Calculated properties

PdNiGe2 in Pmn2_1, #31 by PET-OMat-S (machine-learned potential) => cell volume V (Z = 2) 121.8 Å³
Y2CI2 in R-3m, #166 by r2SCAN+rVV10 => cell volume V (hexagonal axes, 15 atoms) 404.2 Å³
Li2TiN2 in P-3m1 by MACE-MPA-0 (machine-learned potential) => cell volume V (Z = 1) 45.03 Å³, volume per atom 9.006 Å³
Ga2Al2P3Bi in P3m1, #156 by r2SCAN+SOC => cell volume V (8 atoms) 183.0 Å³
Ta3In2Se6 in R32, #155 by PET-OMat-S (machine-learned potential) => cell volume V (hexagonal axes) 803.6 Å³, number of atoms in the cell 33
La2PdSi3 in Pmm2 by DFT (r2SCAN) => cell volume V 132.2 Å³, number of atoms in the cell 6, volume per atom 22.04 Å³
SrTiNF3 in Cmc21 by r2SCAN+rVV10 => cell volume V 317.8 Å³, number of formula units Z 4, volume per atom 13.24 Å³
VRe2O9 in Cmc2_1, #36 by r2SCAN+rVV10 => cell volume V (Z = 4) 712.3 Å³, volume per atom 14.84 Å³